Within DFT-r2SCAN, YNiAl5 in Cmcm is found to have a unit cell volume of 517.7 Å³ and a number of formula units Z of 4. TiTa in Pmmn was studied in MACE-MPA-0 (machine-learned potential), where its unit cell volume (8 atoms) equals 140.7 Å³ and its volume per atom equals 17.58 Å³. Within DFT-PBEsol, Sc3Bi2AgSe8 in R3m is found to have a conventional cell volume (hexagonal axes, 42 atoms) of 1120 Å³. Ba2Hf2P3Br3 in P-6m2 was studied in DFT-PBEsol, where its volume of the conventional unit cell equals 263.4 Å³, its number of atoms in the cell equals 10 and its volume per atom equals 26.34 Å³. Within r2SCAN+rVV10, Y2CuTe in Cmcm is found to have a unit cell volume of 403.2 Å³ and a number of atoms in the cell of 16. MgZrN2 in I4_1/amd was studied in r2SCANh, where its conventional cell volume equals 182.1 Å³ and its number of formula units Z equals 4. Within DFT-r2SCAN, V6MoRu in Amm2 is found to have a unit cell volume (16 atoms) of 215.7 Å³. Within DFT-r2SCAN, Y2MgAg5 in I4/mmm is found to have a volume of the conventional unit cell of 332.8 Å³ and a number of formula units Z of 2. Li3PO4 (lithium phosphate) in P-43m was studied in DFT (LDA), where its unit cell volume (Z = 1) equals 115.6 Å³. Within DFT-r2SCAN, Hf4MnN2 in Cmcm is found to have a conventional cell volume of 412.2 Å³ and a number of atoms in the cell of 28. Cd2HgSTe2 in Imm2 was studied in MACE-MPA-0 (machine-learned potential), where its volume of the unit cell equals 398.6 Å³ and its number of formula units Z equals 2. Within r2SCAN+rVV10, Cs2Si2Se5 in C2/c is found to have a volume of the unit cell (72 atoms) of 2428 Å³. Hg3BeSeTe3 in Pmm2 was studied in DFT-PBEsol, where its unit cell volume (8 atoms) equals 236.4 Å³. HfWZn4 in F-43m was studied in DFT-HSE06, where its volume of the conventional unit cell (24 atoms) equals 359.3 Å³ and its volume per atom equals 14.97 Å³. NaCl-type potassium bromide was studied in DFT-PBEsol, where its volume of the conventional unit cell equals 281.1 Å³, its number of atoms in the cell equals 8 and its volume per atom equals 35.13 Å³. ilmenite cadmium metastannate was studied in vdW-DF3-opt2, where its volume of the unit cell (hexagonal axes) equals 396.0 Å³ and its number of formula units Z equals 6.